Calculated properties

crystalline V3TiN4/a-ZrO2 interface, with 7 interfacial O atoms per nm² / r²SCAN (remark: a learned potential made the glass) / vacuum work function of the separated metal slab: 5.804 eV
crystalline Pd3Hf on amorphous ZrO2 with 2 O/nm² between them / r²SCAN (remark: a learned potential made the glass) / vacuum work function of the separated metal slab: 4.500 eV / unrelaxed work of adhesion: 3.549 J/m2